Computed values

compound & symmetry & method & elastic stiffness constant C11 [GPa] & elastic stiffness constant C12 [GPa] & elastic stiffness constant C13 [GPa] & elastic stiffness constant C33 [GPa] & elastic stiffness constant C44 [GPa] & elastic stiffness constant C66 [GPa] \\
\hline
AgBa3 & P4/mmm & DFT-r2SCAN & 30.3 & 4.4 & 6.9 & 24.5 & 7.5 & 4.6 \\